First-principles data

- Mn5Fe5Si6 [Amm2]: DFT-r2SCAN d(log moment)/d(log volume) 1.12, inverse volume compressibility 150 GPa